Fr2PbBr2Cl2 [I4/mmm]
functional: r2SCAN+rVV10
11 component of the elastic stiffness tensor in Voigt notation: 45.2 GPa
12 component of the elastic stiffness tensor in Voigt notation: 7.0 GPa
13 component of the elastic stiffness tensor in Voigt notation: 8.1 GPa
33 component of the elastic stiffness tensor in Voigt notation: 35.3 GPa
44 component of the elastic stiffness tensor in Voigt notation: 2.5 GPa
66 component of the elastic stiffness tensor in Voigt notation: 5.8 GPa

Ge0.875Sn0.125–Si0.90625Sn0.09375 heterointerface, coherently strained to (001)-oriented Si0.25Ge0.75
functional: HSE06 with spin–orbit coupling
electron barrier from Ge0.875Sn0.125 into Si0.90625Sn0.09375: -0.433 eV
hole barrier from Ge0.875Sn0.125 into Si0.90625Sn0.09375: 0.800 eV

Ga2Al2BN5 [R3m]
functional: HSE06
formation energy: -0.8 eV/atom

Sr-In-Ga compound Sr3In2Ga2 [C2/m]
functional: r2SCAN
Vzz(In): -12.3 ×10²¹ V/m²
In-site field-gradient asymmetry parameter: 0.92
abs(CQ) for In: 229 MHz
highest NQR transition frequency for In: 35.4 MHz
Vzz(Ga): 4.30 ×10²¹ V/m²
Ga-site field-gradient asymmetry parameter: 0.49

Rb2KNpO4 [C2/m]
functional: HSE06
theoretical energy gap: 3.4 eV

Sc12Fe6Ga [Im-3]
functional: r2SCAN
N_3d(EF) of Sc in states/(eV·Sc atom): 0.80
N_3d(EF) of Fe in states/(eV·Fe atom): 0.64
N_4s(EF) of Ga in states/(eV·Ga atom): 0.009
N_4p(EF) of Ga in states/(eV·Ga atom): 0.31

Sc2Ti4Ga3N3 [C2/c]
functional: r2SCAN
ħω_p: 2.61 eV
rms electron group velocity at EF: 3.06 ×10⁵ m/s
figure of merit ρ0λ: 23.5 ×10⁻¹⁶ Ω m²
ħω_p,min: 1.55 eV
maximum plasma frequency: 3.20 eV
best-axis ρλ: 16.2 ×10⁻¹⁶ Ω m²

neodymium nickel oxide Nd4Ni3O8 [I4/mmm], (105) surface, half a plane of Nd2O termination above Ni
functional: r2SCAN+U
remark: 4f moments left out
magnetization integrated within the sphere around each topmost Ni atom: 0.89 μ_B

GaAsO4 (gallium arsenate) [C2221]
functional: PBEsol
static εr: 6

thallium bismuth neptunium sulfide Tl3BiNp2S6 [C2/m]
functional: r2SCAN+rVV10 shifted to the HSE06 gap
long-wavelength refractive index: 2.84
high-frequency relative permittivity: 8.07
index of refraction at 589 nm: 3.23
static electronic birefringence: 0.081
double refraction for 589 nm light: 0.149
threshold energy for direct absorption of 1 per micrometer: 1.86 eV

Sb2SSe2, free-standing 2D crystal
functional: r2SCAN+D4
formation energy: -0.2 eV/atom

CuMnP2S6 [C2]
functional: r2SCAN+rVV10
a-axis electron effective mass: 1.1 m0
electron effective mass along the b axis: 1.2 m0
effective electron mass along c*: 7.7 m0

zinc indium germanide ZnInGe3 [Cm]
functional: HSE06
remark: doubtful
mean density of states in a window of roughly ±0.2 eV centred on EF: 0.251 states/eV per atom

La-Au-Zn compound LaAuZn2 [Cmcm], (001) surface, 13.5 Å thick film
functional: HSE06
remark: doubtful: it includes the strain energy of another functional's geometry
γ_surf: 1.0 J m⁻²

barium strontium platinum germanide BaSrPt2Ge6 [Amm2], -1% uniaxial strain parallel to [001]
functional: r2SCAN+SOC
mean density of states in a window of roughly ±0.2 eV centred on EF: 0.309 states/eV per atom
strain energy per atom: 0.719 meV per atom
uniaxial stress (tension positive): -1.111 GPa

Zr-Ru-Ga compound Zr3Ru4Ga [P4/mmm]
functional: r2SCAN
N_4d(EF) of Zr in states/(eV·Zr atom): 0.15
N_4d(EF) of Ru in states/(eV·Ru atom): 0.21
N_4s(EF) of Ga in states/(eV·Ga atom): 0.008
N_4p(EF) of Ga in states/(eV·Ga atom): 0.14